First-principles data

r2SCAN run on CoMn₂Si₃ (P3, trigonal) finished: volume of the unit cell = 819.4 Å³, number of formula units Z = 12
PET-OMat-S (machine-learned potential) run on Pb2HfTiS6 (Pmm2) finished: unit cell volume = 255.8 Å³, number of atoms in the cell = 10, volume per atom = 25.58 Å³
LAK run on infinite-layer NiLaO₂ finished: cell volume = 54.88 Å³, number of formula units Z = 1, volume per atom = 13.72 Å³
r²SCAN+rVV10 run on Al₃AuSc₂ (Pmm2, orthorhombic) finished: cell volume = 109.6 Å³, number of atoms in the cell = 6
r²SCAN+rVV10 run on aurous iodide (P4₂/ncm, tetragonal) finished: volume of the unit cell = 255.3 Å³, number of atoms in the cell = 8
r2SCAN run on LaZnGa2Al (I-4m2) finished: volume of the conventional unit cell (10 atoms) = 198.6 Å³
r2SCAN run on CuAg₇As₄O₁₄Cl (Cc, monoclinic) finished: unit cell volume (Z = 4) = 1528 Å³
PBEsol run on ZnMgTe₂ (P4̄m2, tetragonal) finished: volume of the unit cell = 122.0 Å³, number of formula units Z = 1
HSE06 run on cadmium monoxide (I4/m, tetragonal) finished: cell volume V = 309.4 Å³, number of atoms in the cell = 16, volume per atom = 19.34 Å³
PET-OMAD-S (machine-learned potential) run on Cu₄C₄N₄Se₃S (Cm, monoclinic) finished: unit-cell volume = 590.7 Å³, number of formula units Z = 2, volume per atom = 18.46 Å³
PBEsol run on LaNiZnGe (R3m) finished: unit cell volume (hexagonal axes, 12 atoms) = 229.5 Å³
r²SCAN+SOC run on Sc3RuGa2Al2Zn (Amm2) finished: cell volume (Z = 2) = 314.6 Å³
PBEsol run on Nb₂Zr₄C₃N₃ (P3m1, trigonal) finished: unit-cell volume (Z = 1) = 140.7 Å³
PET-MAD-S 1.6 (machine-learned potential) run on arsenopyrite (iron arsenide sulfide) finished: volume of the conventional unit cell (Z = 4) = 170.8 Å³, volume per atom = 14.24 Å³
r2SCAN run on Al₂Ca₃Si₄ (P6̄2m, hexagonal) finished: conventional cell volume (9 atoms) = 194.1 Å³, volume per atom = 21.57 Å³
SCAN run on rutile-type calcium dibromide finished: unit cell volume (Z = 2) = 200.0 Å³
r2SCAN run on Ga₂Pd₄ScMg (R3̄m, rhombohedral) finished: volume of the conventional unit cell (hexagonal axes, Z = 3) = 370.1 Å³
PET-OMat-S (machine-learned potential) run on HgZnS₂ (P3m1, trigonal) finished: cell volume = 93.68 Å³, number of formula units Z = 1, volume per atom = 23.42 Å³
HSE06 run on Cu₂CoLa (R3m, rhombohedral) finished: volume of the unit cell (hexagonal axes) = 216.9 Å³, number of atoms in the cell = 12
SevenNet-0 (machine-learned potential) run on Ga₂AuLi (Fm3̄m, cubic) finished: conventional cell volume = 262.2 Å³, number of formula units Z = 4, volume per atom = 16.39 Å³
r²SCAN+SOC run on pentacopper silicide (R32, rhombohedral) finished: volume of the conventional unit cell (hexagonal axes) = 207.2 Å³, number of formula units Z = 3
PET-MAD-S 1.6 (machine-learned potential) run on Zn₆CuRuSr₂ (C2/m, monoclinic) finished: cell volume = 408.8 Å³, number of formula units Z = 2, volume per atom = 20.44 Å³
r2SCAN run on YGeTaO₆ (P3̄1m, trigonal) finished: volume of the unit cell (Z = 2) = 220.9 Å³
r2SCAN run on ZnThSbN (P4/nmm, tetragonal) finished: cell volume (8 atoms) = 169.7 Å³, volume per atom = 21.21 Å³